First-principles data

## tetragonal LaVO4 (I41/amd)
HSE06+D3 results
volume of the unit cell (24 atoms): 354.2 Å³
volume per atom: 14.76 Å³

## Ga2BN2P (No. 44)
N12 results
volume of the unit cell (12 atoms): 136.2 Å³

## TiSn2Pt2Se10 (No. 12)
rVV10 results
volume of the unit cell (30 atoms): 730.4 Å³

## Sb2Se3 (P-3m1)
r²SCAN+D3(BJ) results
volume of the unit cell (5 atoms): 137.5 Å³
volume per atom: 27.50 Å³

## Pt10AuAlAsP (No. 25)
PET-MAD-S 1.6 (machine-learned potential) results
volume of the unit cell: 219.2 Å³
number of atoms in the cell: 14
volume per atom: 15.65 Å³

## beta-AgBiSe2
GGA-PBEsol results
volume of the unit cell (hexagonal axes): 285.2 Å³
number of formula units Z: 3
volume per atom: 23.76 Å³

## GaAl2B2Sb5 (No. 160)
HSE06 hybrid DFT results
volume of the unit cell (hexagonal axes, 30 atoms): 734.6 Å³

## CsNbB2O6 (No. 31)
r2SCAN meta-GGA results
volume of the unit cell: 295.8 Å³
number of atoms in the cell: 20

## Cd3InCr8AsS15 (No. 6)
r2SCAN meta-GGA results
volume of the unit cell: 549.6 Å³
number of formula units Z: 1

## BiFeO3 (R3c)
GGA-PBEsol results
remark: not the ground state
volume of the unit cell (hexagonal axes): 345.5 Å³
number of formula units Z: 6
volume per atom: 11.52 Å³

## ZnTe (No. 216)
MS2 results
volume of the unit cell: 223.6 Å³
number of atoms in the cell: 8

## ZrTaAg8 (No. 12)
PET-MAD-S 1.6 (machine-learned potential) results
volume of the unit cell: 353.8 Å³
number of formula units Z: 2

## GdSc3O6 (No. 11)
r2SCAN meta-GGA results
volume of the unit cell: 233.0 Å³
number of atoms in the cell: 20
volume per atom: 11.65 Å³

## MnCoFe4O8 (No. 216)
GGA-PBE results
volume of the unit cell (56 atoms): 550.5 Å³
volume per atom: 9.830 Å³

## pyrite-type PtP2
AM05 results
volume of the unit cell: 183.8 Å³
number of formula units Z: 4

## CaBi2ZrO6 (No. 14)
r2SCAN meta-GGA results
volume of the unit cell: 288.2 Å³
number of atoms in the cell: 20